Simulation summary

DFT-LDA predicts that orthorhombic TaIrPtNi (Pmmm) has a cell volume V (Z = 1) of 55.59 Å³.